Task: estimate the r2SCAN+rVV10 result for Ti2AsTe2 (R-3m).
Answer: mean atomic volume 23.0 Å^3/atom

Task: estimate the PET-OMAD-S (machine-learned potential) result for Ta5W (Cmmm).
Answer: formation energy from the elements -0.02 eV atom⁻¹